According to r2SCAN+rVV10, Fr3P [P63/mmc] has an interband contribution to ε_2 at 0.5 eV of 2.4, an interband contribution to ε_2 at 0.75 eV of 5.3, an interband contribution to ε_2 at 1 eV of 6.4, an interband contribution to ε_2 at 1.25 eV of 5.6, an interband contribution to ε_2 at 1.5 eV of 4.1 and an interband contribution to ε_2 at 2 eV of 4.4.